Crystal & Space group & Functional & Result \\
\hline
hafnium sulfide Hf2S5 & Pmma, No. 51 & r2SCAN+rVV10 & formation energy -1.56 eV/atom \\
WGa12Al6 intermetallic & R-3, No. 148 & r²SCAN & Vzz at the W nucleus 14.2 ×10²¹ V/m²; ηQ(W) 0.00; Vzz at the Al nucleus -2.08 ×10²¹ V/m²; ηQ(Al) 0.07; absolute value of eQV_zz/h at the aluminum nucleus 7.36 MHz; max. NQR freq. (Al) 2.20 MHz \\
NSbSc4Sn & Cmcm, No. 63 & r²SCAN & number of electrons in occupied 3d states per Sc atom 1.8; centroid of the occupied Sc 3d PDOS (EF = 0) -2.49 eV; number of electrons in occupied 5s states per Sn atom 1.4; centroid of the occupied Sn 5s PDOS (EF = 0) -7.97 eV; number of electrons in occupied 5p states per Sn atom 3.4; centroid of the occupied Sn 5p PDOS (EF = 0) -2.39 eV \\
C22H26CdCl2N6O12 & P-1 & r2SCAN+rVV10 shifted to the HSE06 gap & calculated energy difference ΔE (absorption onset minus band gap) 0.04 eV; absorption threshold for vertical transitions at α = 10 μm⁻¹ 3.41 eV; direct optical absorption coefficient α at λ = 589 nm 0.00 per μm; η_max of an ideal 0.5 μm thick solar cell (direct transitions only) 1.6 % \\